DFT results

crystal & space group & method & remark & net magnetic moment [μB per formula unit] \\
\hline
Co$_{2}$CuS$_{4}$ & Fd$\bar{3}$m, #227 & DFT (r2SCAN) & - & 0.00 \\
CrVSi$_{4}$ & P6$_{4}$22, #181 & DFT (r2SCAN) & - & 1.00 \\
Rh$_{3}$Tm$_{2}$Ge$_{5}$ & C2/c, #15 & DFT (r2SCAN) & 4f moments left out & 0.00 \\
Mn$_{4}$Si$_{3}$ & P2$_{1}$/c, #14 & DFT (r2SCAN) & - & 10.00 \\
Ni$_{6}$PtFe$_{5}$ & Immm, #71 & DFT (r2SCAN) & another spin order may be lower & 19.04 \\
FeRhAl2 & P4/mmm & WC & - & 0.35 \\
olivine-type InLiSiO$_{4}$ & - & r2SCAN+rVV10 & - & 0.00 \\
BaSrMo2O8 & P-3m1 & hybrid DFT (HSE06) & - & 0.00 \\
CuPbF$_{6}$ & P$\bar{1}$, #2 & r2SCAN+U & - & 0.00 \\
FeZr$_{6}$Te$_{2}$ & P$\bar{6}$2m, #189 & DFT (r2SCAN) & - & 1.32 \\
NiPd & Imma, #74 & DFT-PBEsol & another spin order may be lower & 1.09 \\
Zn2(SeO3)Cl2 & Pccn & r2SCAN+D4 & - & 0.00 \\
MnTlF$_{4}$ & C2/c, #15 & r2SCAN+U & the magnetic order is undecided & 4.00 \\
WHg$_{2}$O$_{4}$ & I222, #23 & r2SCAN+D4 & - & 0.00 \\
AgNi & R$\bar{3}$m, #166 & DFT (r2SCAN) & another spin order may be lower & 0.54 \\
Rh$_{3}$Cr & Pm$\bar{3}$m, #221 & DFT (LDA) & other calculations of this phase find no net moment & 1.17 \\